Computed values

r2SCAN+rVV10 run on orthorhombic CdP₂(100)/cubic GaP(110) junction finished: work of separation = 1.04 J/m², shortest interatomic distance across the interface = 2.43 Å, interfacial dipole = -0.816 eV
r2SCAN+rVV10 run on trigonal Te(10-10)/orthorhombic BaCu₂S₂(001) junction finished: work of separation = 0.85 J/m², shortest interatomic distance across the interface = 2.53 Å, interfacial dipole = -0.24 eV
r2SCAN+rVV10 run on P-4m2 AlInAs2(112) [zincblende (110)] on F-43m BAs(110) finished: work of separation = 1.06 J/m², shortest interatomic distance across the interface = 2.07 Å, interfacial dipole = -0.36 eV
r2SCAN+rVV10 run on Fm-3m Ag(100) on P4/mmm TiAl(110), fit 2 finished: work of separation = 2.87 J/m², shortest interatomic distance across the interface = 2.81 Å, contact potential difference Φ(film) − Φ(substrate) = 0.142 eV